First-principles data

Within SevenNet-0 (machine-learned potential), monoclinic RuCo5 in P2/m is found to have a unit cell volume (Z = 1) of 67.86 Å³.

rhombohedral Rb3K2LiSb2 in R-3m was studied in PBEsol, where its volume of the conventional unit cell (hexagonal axes) equals 926.5 Å³ and its number of formula units Z equals 3.

MgSnO2(OH)2 in C2/m was studied in r²SCAN+rVV10, where its conventional cell volume (16 atoms) equals 158.7 Å³ and its volume per atom equals 9.920 Å³.

orthorhombic Li3Pd4Sn11 in Amm2 was studied in r²SCAN, where its volume of the conventional unit cell equals 756.4 Å³ and its number of formula units Z equals 2.